formula & space group & theory & remark & unit cell volume (18 atoms) [Å³] \\
\hline
Mn8Co & I4/mmm, tetragonal & DFT-r2SCAN & not the ground state; doubtful & 186.8 \\